FeTe5 [C2/m] by HSE06 (remark: doubtful) → E_form -0.03 eV/atom
monoclinic La₃Zn₄Ge₄ [C2/m] by r²SCAN → E_form -0.67 eV/atom